DFT results

When La2NiPt4Si3 (lanthanum nickel platinum silicide) (P-4m2, tetragonal) is calculated with r2SCAN, the E_hull is 63 meV/atom, the crystal binding energy relative to isolated atoms is 5.98 eV per atom, the density of states at the Fermi level is 0.69 per eV per atom, the band-structure Sommerfeld coefficient γ_band is 16.3 mJ/(mol K²), the mass density is 10.99 g/cm3 and the SOC-corrected formation energy is -1.041 eV per atom.
When Pd2Te3 (palladium telluride) (P-3m1, trigonal) is calculated with r²SCAN+rVV10, the E_hull is 13 meV/atom, the crystal binding energy relative to isolated atoms is 3.63 eV per atom, the density of states at the Fermi level is 0.51 per eV per atom, the band-structure Sommerfeld coefficient γ_band is 6.00 mJ/(mol K²), the mass density is 8.52 g/cm3 and the SOC-corrected formation energy is -0.338 eV per atom.